Calculated properties

Task: estimate the r2SCAN shifted to the HSE06 gap result for FrRb2PtO4 (Immm).
Answer: calculated optical absorption onset relative to Eg 0.06 eV, direct absorption onset at α = 10 μm⁻¹ 2.42 eV, α_direct at λ = 589 nm 0.00 per μm and ideal solar cell efficiency for a 0.5 μm thick absorber with direct absorption only 13.1 %